When C15 LaPt2 [No. 227] is calculated with GGA-PBEsol, the unit cell volume (24 atoms) is 465.4 Å³.
When TaAs2 [I4/mmm] is calculated with LDA, the conventional cell volume is 96.64 Å³ and the number of atoms in the cell is 6.